DFT results

Task: estimate the LDA result for C1 Se1 Ti1 Zr1 [R3m, No. 160].
Answer: DOS near EF (about ±0.2 eV) 0.172 states/eV per atom and average Fermi velocity 3.289 10⁵ m/s

Task: estimate the r²SCAN result for Bi1 C1 Mg1 Sc2 [P4/mmm, No. 123].
Answer: E_f -0.61 eV/atom

Q: What does r²SCANh, of the electrons alone, at long wavelengths give for In4 O9 Ru1 Si2 Sn2 [I4/mmm, No. 139]?
A: The Δn is 0.085 and the refraction index is 2.364.

Q: What does r²SCAN+rVV10 give for the indium telluride In3Te4 [R-3m, No. 166]?
A: The ε1 at 633 nm is 9.9 and the absorptive part ε2 of the complex permittivity for 633 nm light is 14.